{"compound": "PdCrSbO6", "space_group": "P4_2nm, tetragonal", "method": "r2SCAN+U", "largest spin moment within a sphere [μB]": 2.38, "best other order less best altermagnet [meV per magnetic atom]": -3.9}
{"compound": "C10H6B2F4N4", "space_group": "C2/m", "method": "G0W0+BSE", "binding energy of the lowest direct exciton [eV]": 1.479, "energy of the lowest bright exciton [eV]": 5.269, "refractive index at 589 nm with excitons": 1.689}
{"compound": "red bronze KMo3O9", "space_group": "C2/m, monoclinic", "method": "r2SCAN+U", "mean Bader basin volume (K) [Å³]": 19.9, "mean Bader basin volume (Mo) [Å³]": 9.4, "mean Bader basin volume (O) [Å³]": 14.6}
{"compound": "Mo2Cr3C2", "space_group": "C2/m", "method": "r2SCAN meta-GGA", "mean Bader charge (Mo) [e]": 0.51, "mean Bader charge (Cr) [e]": 0.68, "mean Bader charge (C) [e]": -1.54}
{"compound": "Co2PtCu4 intermetallic", "space_group": "Imm2, orthorhombic", "system": "on the lattice of Co2PtNi4", "method": "DFT (PBEsol)", "density of states within about 0.2 eV of the Fermi level [states/eV per atom]": 0.887, "spin polarisation near the Fermi level [%]": -58.66, "largest spin moment on one atom [μB]": 1.547}
{"compound": "MoSi2-type TaNi2", "system": "(101) facet, Ni-terminated, with Ta beneath", "method": "r2SCAN meta-GGA", "surface energy [J/m²]": 3.12}
{"compound": "strontium vanadium bismuth oxide Sr3VBiO8", "space_group": "R3m, rhombohedral", "method": "r2SCAN meta-GGA", "remark": "doubtful", "hole mass (harmonic mean over directions) [m_e]": 4.874}
{"compound": "Zr2V3Ir intermetallic", "space_group": "R-3m, rhombohedral", "method": "MACE-MPA-0 (machine-learned potential)", "bulk modulus [GPa]": 169}
{"compound": "calcium vanadium oxide Ca2V3O8", "space_group": "C2/m, monoclinic", "method": "r2SCAN+U", "remark": "the magnetic order is undecided", "net moment [μB per atom]": 0.23}
{"compound": "LaSiTe3", "space_group": "P2_1/c, monoclinic", "system": "temperature: 100", "method": "r2SCAN meta-GGA", "lattice thermal conductivity in its best direction at 100 K by the Boltzmann equation in r2SCAN [W/(m K)]": 2.74, "mean lattice thermal conductivity with one isotope of each element at 100 K by the Boltzmann equation in r2SCAN [W/(m K)]": 2.40, "share of the heat-carrying phonons' scattering that is by four-phonon collisions at 100 K by the Boltzmann equation in r2SCAN [%]": 2.6, "free path beyond which half of the heat is carried at 100 K by the Boltzmann equation in r2SCAN [nm]": 76.1, "lattice thermal conductivity along a at 100 K by the Boltzmann equation in r2SCAN [W/(m K)]": 2.22, "lattice thermal conductivity along b at 100 K by the Boltzmann equation in r2SCAN [W/(m K)]": 2.74}
{"compound": "tin platinum selenide SnPt4Se10", "space_group": "P-3m1, trigonal", "system": "S_Se (site 5 of 5), 2.5% S", "method": "GFN1-xTB (tight binding)", "remark": "doubtful: differences from other cells or methods may come from unequal k-meshes, smearings or other settings", "density of states within about 0.4 eV of the Fermi level [states/eV per atom]": 0.448}
{"compound": "ordered MgS0.125Se0.875", "space_group": "P3m1, trigonal", "system": "-4.5% biaxial strain in the (0001) plane, other dimensions held", "method": "HSE06 hybrid DFT", "calculated smallest direct gap [eV]": 3.964, "hole mass (harmonic mean over directions) [m_e]": 0.732, "energy relative to the unstrained cell [meV/atom]": 42.70, "mean in-plane stress, positive in tension [GPa]": -6.370}
{"compound": "potassium sodium neptunium sulfide K3NaNp2S6", "space_group": "C2/m, monoclinic", "system": "237Np Mössbauer resonance", "method": "r2SCAN+rVV10", "isomer shift against NpAl2 (Np) [mm/s]": -4}
{"compound": "RbDyW2O8", "space_group": "P-3m1", "method": "r2SCAN meta-GGA", "electron mass (in the ab plane) [m_e]": 1.1, "electron mass (along c) [m_e]": 5.6}
{"compound": "Ba2Cu2In intermetallic", "space_group": "C2/c, monoclinic", "method": "r2SCAN meta-GGA", "colour CIELAB (L*)": 81, "colour CIELAB (a*)": 1, "colour CIELAB (b*)": 13, "colour CIELAB (C*)": 13}
{"compound": "catamarcaite (Cu6GeWS8)", "method": "r2SCAN meta-GGA", "electron density of states mass [m_e]": 0.44, "effective density of conduction states at 300 K [per cm³]": 7.4e+18, "distance to the next conduction band [eV]": 0.12, "hole mass [m_e]": 1.5, "hole density of states mass [m_e]": 2.8, "effective density of valence states at 300 K [per cm³]": 1.2e+20}
{"compound": "FeNb5O14", "space_group": "C2/m", "method": "HSE06 hybrid DFT", "calculated least direct gap [eV]": 3.39}
{"compound": "LaCoC", "space_group": "P21/c", "method": "r2SCAN meta-GGA", "reflectance (450 nm) [%]": 50, "reflectance (550 nm) [%]": 52, "reflectance (633 nm) [%]": 53, "reflectance (650 nm) [%]": 53}
{"compound": "radium manganese fluoride RaMn2F6", "space_group": "P-31m, trigonal", "method": "r2SCAN+U", "electron mass (in the ab plane) [m_e]": 0.49, "electron mass (along c) [m_e]": 0.51}
{"compound": "Ba2RhPt3Bi4 intermetallic", "space_group": "P-4m2, tetragonal", "method": "r2SCAN+rVV10", "states at the Fermi level [per eV per atom]": 0.60}
{"compound": "Sc3Ir intermetallic", "space_group": "Cmcm, orthorhombic", "method": "r2SCAN meta-GGA", "energy of formation [eV per atom]": -0.63}
{"compound": "La4Rh2Ga intermetallic", "space_group": "Cc, monoclinic", "method": "r2SCAN meta-GGA", "mean Bader basin volume (La) [Å³]": 25.2, "mean Bader basin volume (Rh) [Å³]": 30.1, "mean Bader basin volume (Ga) [Å³]": 29.6}
{"compound": "BaCaNi3 intermetallic", "space_group": "P3m1, trigonal", "method": "r2SCAN+rVV10", "reflectance (450 nm) [%]": 48, "reflectance (550 nm) [%]": 49, "reflectance (633 nm) [%]": 52, "reflectance (650 nm) [%]": 53}
{"compound": "barium arsenide Ba2As", "space_group": "I4/mmm, tetragonal", "system": "-1.5% biaxial strain in the (100) plane", "method": "HSE03", "remark": "without LO-TO splitting", "top optical phonon [cm⁻¹]": 146}